Simulation summary

r2SCAN+rVV10 gives Ba₄RhAsBr₂ (#10) a hull distance of 1 meV/atom, a cohesive energy of 4.09 eV atom⁻¹ and a density ρ of 5.09 g cm⁻³.